Calculated properties

monoclinic P₄VW (Cm), (201̄) facet, P-terminated, with P and V beneath and, on the other side, P-terminated, with P and W beneath by r²SCAN → mean surface energy 1.30 J/m², mean tensile surface stress averaged over directions 2.5 N/m
Cr5N6 (P63/mcm) by r²SCAN → permittivity at 633 nm (ε1) 14, permittivity at 633 nm (ε2) 20